Simulation summary

Crystal, Symmetry, Theory, Energy relative to the ordered I-4 structure [meV per atom]
MgBeSnPbP4, Ama2, SG4, 24.54